Compound, Symmetry, Method, Result
CaSc₂Pt₃, P4/mmm, PET-OMat-S (machine-learned potential), unit cell volume (6 atoms) 115.6 Å³
NiGaSe₂, Pmm2, r2SCAN meta-GGA, unit cell volume (4 atoms) 83.31 Å³
PdGaAl, F4̄3m, r2SCAN meta-GGA, unit cell volume 205.6 Å³; number of formula units Z 4; volume per atom 17.13 Å³
Ag8Al, I4/mmm, r2SCAN meta-GGA, unit cell volume 306.3 Å³; number of atoms in the cell 18; volume per atom 17.01 Å³
LaAu₂ZnAl₂, P3̄m1, DFT (PBEsol), unit cell volume 118.0 Å³; number of formula units Z 1
NaAuCl₂, Amm2, PET-OMat-S (machine-learned potential), unit cell volume 185.9 Å³; number of atoms in the cell 8; volume per atom 23.24 Å³
Sb₂S₃, C2/m, revPBE+D3(BJ), unit cell volume (20 atoms) 448.2 Å³
K2SeI6, I4/m, r²SCAN+rVV10, unit cell volume 694.8 Å³; number of formula units Z 2